DFT results

MACE-MPA-0 (machine-learned potential) predicts that InAlSe3 (space group Cc) has a unit cell volume (Z = 4) of 570.3 Å³ and a volume per atom of 28.52 Å³.